crystal & space group & system & functional & remark & result & observed \\
\hline
Ba$_{3}$HfTi$_{2}$O$_{9}$ (barium hafnium titanium oxide) & P$\bar{3}$m1, no. 164 & n-type carriers & HSE06 + SOC & - & Seebeck coefficient at 300 K (doping 1e+18 per cm³) -594 μV/K; Seebeck coefficient at 300 K (doping 1e+19 per cm³) -398 μV/K; Seebeck coefficient at 300 K (doping 1e+20 per cm³) -214 μV/K; Seebeck coefficient at 300 K (doping 1e+21 per cm³) -83 μV/K & - \\
CH8CuN2O5P2 & C2/c & - & r2SCAN+rVV10 & - & theoretical least direct gap 1.23 eV & - \\
intermetallic SrNiPtSn$_{2}$ & P4/nmm, no. 129 & - & DFT-PBEsol & - & volume 21.6 Å³/atom & - \\
CsRbLiInH6 & P3m1 & +1.6% biaxial strain in the (0001) plane & DFT-PBEsol & - & static dielectric constant 11.4 & - \\
Sr$_{3}$CuIrO$_{6}$ (strontium copper iridium oxide) & C2/c, no. 15 & (1 1 0) surface plane, O-terminated, with Sr beneath, from the bulk band edges & DFT-r2SCAN & - & surface ionization energy 3.44 eV & - \\
intermetallic Sc$_{6}$MnNi & Aea2, no. 41 & - & DFT-r2SCAN & - & magnetic moment 0.00 μB/atom & - \\
rock-salt yttrium nitride & Fm$\bar{3}$m, no. 225 & (1 0 0) surface plane, YN-terminated, with YN beneath, from the bulk band edges & DFT-HSE06 & - & surface electron affinity 2.65 eV & - \\
CsScO$_{2}$ (cesium scandium oxide) & P6$_{3}$/mmc, no. 194 & lattice parameters set to CsLuO$_{2}$ values & DFT-r2SCAN & - & lowest optical phonon at the zone centre (negative if imaginary) 30.94 cm⁻¹ & - \\
intermetallic Y$_{2}$Pt$_{3}$ZnGa$_{4}$ & P$\bar{4}$m2, no. 115 & - & DFT-r2SCAN & - & states at the Fermi level 0.53 per eV per atom & - \\
alpha-zirconium monosilicide & Pnma, no. 62 & (0 0 1) surface plane, ZrSi-terminated, with ZrSi beneath & DFT-r2SCAN & - & work function 3.54 eV & - \\
Cs2HgSn3S8 & P212121 & - & r2SCANh & - & theoretical band gap 2.82 eV & band gap = 2.72 eV (orthorhombic) \\
Y4Al2O9 & P21/c & Al vacancy, site 4e at 0.22 0.18 0.63, in the growth that favours it most & r2SCAN with HSE06 band edges & further charges may be stable & formation energy with Fermi level at valence band top (charge -3) 12.10 eV & - \\
LuBiRu2O7 & Fd-3m & random alloy & DFT-r2SCAN & - & mean sizes of spin moments in atomic spheres (Ru) 1.05 μB & - \\
intermetallic MgMnPdAu & F$\bar{4}$3m, no. 216 & - & DFT-r2SCAN & - & states at the Fermi level 0.28 per eV per atom & - \\
Zr6RuSb2 & P-62m & - & DFT-r2SCAN & - & resistivity at 300 K (a) 240 μΩ cm; resistivity at 300 K (c) 64 μΩ cm & - \\
(Lu$_{x}$In$_{1-x}$)$_{2}$Si$_{2}$O$_{7}$ (x = 0.75) & C2/m, no. 12 & substitutionally disordered alloy & DFT-r2SCAN & - & mixing energy 2.7 meV/atom; interaction parameter 0.080 eV per shared site; density 5.94 g/cm³; volume above Vegard's law 0.0 % & - \\